* Sr4CoTaO8 (space group Cmmm), at 600 K: r2SCAN+U lattice thermal conductivity along the a axis 3.6 W/(m·K), lattice thermal conductivity along the b axis 2.8 W/(m·K), phonon thermal conductivity parallel to c 3.5 W/(m·K)
* ordered Sr$_{0.75}$Ca$_{0.25}$SnO$_{3}$ (space group No. 6), for T = 600 K: r2SCAN κ$_{L}$ 2.5 W/(m·K), monoisotopic lattice thermal conductivity 2.5 W/(m·K), lattice thermal conductivity at a grain size of 100 nm 2.2 W/(m·K), lattice thermal diffusivity (D$_{lat}$) 0.85 mm²/s, isochoric volumetric heat capacity 2.98 MJ/(m³ K), heat-capacity-weighted relative anharmonic linewidth (% of phonon frequency) 6.2